DFT results

r²SCAN+rVV10 predicts that I4/mmm TaNi2(001) on Fm-3m Cu(100), fit 2 has a work of separation of 3.81 J/m², a shortest distance across of 2.21 Å and a contact potential of 0.542 eV.
HSE predicts that interstitial carbon in wurtzite zinc oxide [P63mc, hexagonal] (remark: further charges may be stable) has a zero phonon line (hole capture at charge +1) of 1.75 eV and a relaxation energy (hole capture at charge +1) of 1.49 eV.
r²SCAN predicts that B2CaHfO6 [R-3, rhombohedral] has an electron mass (in the ab plane) of 1.5 m_e and an electron mass (along c) of 2.5 m_e.
GGA-PBEsol gives COV2 [P63/mmc, hexagonal] (remark: without LO-TO splitting) a highest zone-center phonon of 786 cm⁻¹.
r²SCAN+SOC gives p-type conduction in FO4PTi [C2/c, monoclinic] a Seebeck coefficient at 600 K (doping 1e+18 per cm³) of 819 μV/K, a Seebeck coefficient at 600 K (doping 1e+19 per cm³) of 620 μV/K, a Seebeck coefficient at 600 K (doping 1e+20 per cm³) of 422 μV/K and a Seebeck coefficient at 600 K (doping 1e+21 per cm³) of 225 μV/K.
r²SCAN+rVV10 predicts that the cesium copper chloride CsCuCl2 [R-3m, rhombohedral] has an electrons per atom (filled shells, Cs 5p) of 6.0, a band centre from the valence band top (filled shells, Cs 5p) of -7.37 eV, an electrons per atom (filled shells, Cu 3d) of 9.7, a band centre from the valence band top (filled shells, Cu 3d) of -0.39 eV, an electrons per atom (filled shells, Cl 3p) of 5.7 and a band centre from the valence band top (filled shells, Cl 3p) of -2.82 eV.
r²SCAN+rVV10 gives the manganese hafnium telluride Mn2HfTe4 [C2/m, monoclinic] (absolute temperature 300 K) a frequency below which heat is carried in 100 nm grains (50%) of 46 cm-1 and a frequency below which heat is carried in 100 nm grains (90%) of 110 cm-1.
G0W0 from r²SCAN, with the vacuum from r²SCAN predicts that a (100)-oriented praseodymium oxytelluride surface [I4/mmm, tetragonal] (remark: 4f levels left out) has a surface ionisation energy by G0W0 of 4.69 eV and a surface electron affinity by G0W0 of 1.62 eV.
r²SCAN predicts that the barium scandium sulfide BaSc2S3 [P-3m1, trigonal] has a resistivity times mean free path along worst axis of 23.3 ×10⁻¹⁶ Ω m².
r²SCAN gives Sc4Co3Rh intermetallic [Pmmm, orthorhombic] an elastic constant (C11) of 212 GPa, an elastic constant (C12) of 62.5 GPa, an elastic constant (C13) of 58.5 GPa, an elastic constant (C22) of 192 GPa, an elastic constant (C23) of 77.7 GPa and an elastic constant (C33) of 190 GPa.
r²SCAN with HSE06 band edges gives a manganese atom occupying a lithium lattice site in β-lithium phosphate (Wyckoff site 4b, x = 0.25, y = 0.33, z = 0.5, growth conditions minimizing the defect formation energy) (remark: further charges may be stable) a formation energy with Fermi level at valence band top (charge -3) of 24.93 eV.
r²SCAN+U predicts that the magnesium iron oxide Mg2FeO4 [Cmmm, orthorhombic] (absolute temperature 600 K) has a lattice thermal conductivity within one 100 nm grain (a) of 5.4 W/(m K), a lattice thermal conductivity within one 100 nm grain (b) of 5.4 W/(m K) and a lattice thermal conductivity within one 100 nm grain (c) of 16 W/(m K).